Computed values

Crystal	Theory	Result
interface of GaN with InxAl1−xN (x = 0.25), pseudomorphic on ZnO(0001)	HSE06 + spin-orbit coupling	calculated energy gap of GaN 3.036 eV; calculated energy gap of In0.25Al0.75N 3.556 eV
interface of InxAl1−xN (x = 0.375) with InxGa1−xN (x = 0.375), pseudomorphic on In0.375Ga0.625N(0001)	HSE06 + spin-orbit coupling	calculated energy gap of In0.375Al0.625N 2.794 eV; calculated energy gap of In0.375Ga0.625N 1.870 eV